Calculated properties

Crystal; Space group; Method; Energy separation to the next valence band of the same spin [eV]
NaAc3Mn2O9; P-3m1; r2SCAN+U; 0.00